First-principles data

| crystal | symmetry | theory | mean distance from the Tl site to its 5 nearest neighbours [Å] |
|---|---|---|---|
| Tl2BaCd2O4 | C2/m | HSE | 2.957 |